First-principles data

GGA-PBEsol run on PtI2Br in C2/c, No. 15 finished: volume of the unit cell = 985.7 Å³, number of formula units Z = 8
SevenNet-0 (machine-learned potential) run on RbScS2O8 in P-3m1, No. 164 finished: volume of the unit cell = 201.0 Å³, number of formula units Z = 1
HSE run on HgF in I4/mmm, No. 139 finished: volume of the unit cell = 160.0 Å³, number of atoms in the cell = 8, volume per atom = 20.00 Å³
HSE06+D3 run on HgSnS3 in P21/m finished: volume of the unit cell (Z = 2) = 227.2 Å³, volume per atom = 22.72 Å³
PET-OMAD-S (machine-learned potential) run on TaWGe2 in R-3m, No. 166 finished: volume of the unit cell (hexagonal axes, 12 atoms) = 204.1 Å³, volume per atom = 17.01 Å³
r2SCAN+rVV10 run on Cd4BeSe5 in I-4, No. 82 finished: volume of the unit cell (20 atoms) = 511.8 Å³
r2SCAN+rVV10 run on GeS in P21/m, No. 11 finished: volume of the unit cell (4 atoms) = 86.24 Å³, volume per atom = 21.56 Å³
HSE12s run on La4NiIn3 in Pmm2, No. 25 finished: volume of the unit cell (8 atoms) = 244.5 Å³